Computed values

Formula	Space group	Method	Result
NbCoB	P-62m	r²SCAN	elastic tensor component C11 461 GPa; elastic tensor component C12 129 GPa; elastic tensor component C13 194 GPa; elastic tensor component C33 420 GPa; elastic tensor component C44 204 GPa
AgFe(SO4)2	C2/m	r2SCAN+U	elastic tensor component C46 -11.3 GPa
La4AgAl	P21/m	r²SCAN	elastic tensor component C11 66.0 GPa; elastic tensor component C12 22.9 GPa; elastic tensor component C13 39.7 GPa; elastic tensor component C22 52.7 GPa; elastic tensor component C23 28.0 GPa; elastic tensor component C33 66.4 GPa
C12H14O2S	#2	r2SCAN+rVV10	elastic tensor component C45 1.1 GPa; elastic tensor component C46 0.7 GPa; elastic tensor component C56 0.6 GPa
lautite (CuAsS)	#62	r²SCAN	elastic tensor component C11 146 GPa; elastic tensor component C12 37.6 GPa; elastic tensor component C13 60.4 GPa; elastic tensor component C22 118 GPa; elastic tensor component C23 61.2 GPa; elastic tensor component C33 108 GPa
NbNiRhPt	#119	r²SCAN	elastic tensor component C11 343 GPa; elastic tensor component C12 218 GPa; elastic tensor component C13 204 GPa; elastic tensor component C33 378 GPa; elastic tensor component C44 127 GPa; elastic tensor component C66 174 GPa
Hf3Co2Ru	#123	r²SCAN	elastic tensor component C11 317 GPa; elastic tensor component C12 95.1 GPa; elastic tensor component C13 97.1 GPa; elastic tensor component C33 305 GPa; elastic tensor component C44 81.9 GPa; elastic tensor component C66 77.6 GPa
MnPt3Cu	#63	r²SCAN	elastic tensor component C44 96.3 GPa; elastic tensor component C55 131 GPa; elastic tensor component C66 90.8 GPa